DFT results

Task: estimate the r2SCAN result for triclinic metaboric acid in P1.
Answer: cell volume V (8 atoms) 55.68 Å³

Task: estimate the r2SCAN result for orthorhombic Hf3InC in Cmcm.
Answer: unit cell volume (Z = 4) 365.2 Å³

Q: What does r2SCAN give for tetragonal Pd2CuIn in P4/mmm?
A: The unit cell volume is 60.96 Å³, the number of formula units Z is 1 and the volume per atom is 15.24 Å³.

Q: What does r2SCAN give for orthorhombic SrCa2PN in Pnma?
A: The volume of the conventional unit cell is 450.6 Å³ and the number of atoms in the cell is 20.

Task: estimate the rigid-ion Morse (force field) result for orthorhombic Sr2ZrTiO6 in Amm2 (remark: doubtful).
Answer: unit cell volume 266.3 Å³, number of formula units Z 2 and volume per atom 13.31 Å³

Q: What does r2SCAN give for orthorhombic Ag2Al in Pnma?
A: The unit cell volume is 197.4 Å³, the number of atoms in the cell is 12 and the volume per atom is 16.45 Å³.

Task: estimate the PBE result for orthorhombic SnGeSi4 in Imm2.
Answer: volume of the conventional unit cell 279.7 Å³ and number of formula units Z 2

Task: estimate the HSE06 result for tetragonal Hg2CdZnS4 in I-42m.
Answer: unit cell volume 386.6 Å³, number of formula units Z 2 and volume per atom 24.16 Å³

Q: What does r2SCAN+rVV10 give for triclinic Pb2(HF2)(PF6)F2 in P-1?
A: The volume of the unit cell (14 atoms) is 178.6 Å³.

Task: estimate the r2SCAN result for SrMgGa in C2/m.
Answer: volume of the unit cell (Z = 4) 335.0 Å³

Q: What does PBEsol give for monoclinic BaPbSrCaTe4 in P2/m?
A: The unit cell volume (Z = 1) is 287.7 Å³.

Q: What does rSCAN give for zinc-blende AlAs in F-43m?
A: The cell volume (Z = 4) is 183.0 Å³.

Task: estimate the PBE result for triclinic KSbSe2 in P-1.
Answer: cell volume (Z = 4) 553.1 Å³ and volume per atom 34.57 Å³

Q: What does PBEsol give for RuSn2 in I4/mcm?
A: The cell volume (12 atoms) is 230.8 Å³.

Task: estimate the r2SCAN+rVV10 result for hexagonal Ba2Cu2SbAs in P-6m2.
Answer: volume of the conventional unit cell 160.5 Å³ and number of formula units Z 1

Task: estimate the LDA result for tetragonal strontium titanate in P4mm.
Answer: unit cell volume 57.58 Å³, number of atoms in the cell 5 and volume per atom 11.52 Å³

Task: estimate the N12 result for β-cristobalite silica in I-42d.
Answer: unit-cell volume 191.1 Å³ and number of atoms in the cell 12

Q: What does rev-vdW-DF2 give for monoclinic W2V2SeTe7 in Pm?
A: The volume of the conventional unit cell is 290.1 Å³, the number of formula units Z is 1 and the volume per atom is 24.17 Å³.

Task: estimate the AM05 result for rock-salt lanthanum monosulfide.
Answer: volume of the unit cell (8 atoms) 196.0 Å³

Task: estimate the LDA result for AgLi2IrH6 in P-3m1.
Answer: cell volume (Z = 1) 99.24 Å³

Task: estimate the r2SCAN result for monoclinic NbPt2Ge3 in Pm.
Answer: cell volume (6 atoms) 101.9 Å³

Task: estimate the HSE06 result for hexagonal SrHOF in P63mc.
Answer: unit cell volume (8 atoms) 109.9 Å³

Q: What does LDA give for monoclinic VCuI2F in P2/m?
A: The unit-cell volume (Z = 1) is 110.7 Å³.

Q: What does PBEsol give for tetragonal W7Mo in P-4m2?
A: The volume of the conventional unit cell is 127.2 Å³, the number of formula units Z is 1 and the volume per atom is 15.89 Å³.

Task: estimate the r2SCAN+D4 result for monoclinic Hg3Al2S4 in C2/m.
Answer: unit-cell volume 429.1 Å³, number of atoms in the cell 18 and volume per atom 23.84 Å³

Task: estimate the r2SCAN+U result for triclinic CuNi2(PO4)2 in P-1.
Answer: cell volume (13 atoms) 142.1 Å³

Task: estimate the r2SCAN result for tetragonal Ca2LaMg3 in P4/mmm.
Answer: conventional cell volume (6 atoms) 189.1 Å³

Task: estimate the r2SCAN+rVV10 result for VO2F in Pna21.
Answer: volume of the conventional unit cell (Z = 4) 188.2 Å³

Task: estimate the LDA result for rhombohedral InGaAl3As5 in R3m.
Answer: conventional cell volume (hexagonal axes, 30 atoms) 699.5 Å³

Task: estimate the TM result for cubic Lu6In2N in Fm-3m.
Answer: volume of the conventional unit cell 816.0 Å³ and number of atoms in the cell 36

Q: What does r2SCAN+rVV10 give for Rb3VCl5 in P21/m?
A: The cell volume V is 496.8 Å³ and the number of atoms in the cell is 18.

Q: What does HSE06 give for tetragonal Mg2HfO4 in I4/mmm?
A: The unit-cell volume (Z = 2) is 158.3 Å³ and the volume per atom is 11.31 Å³.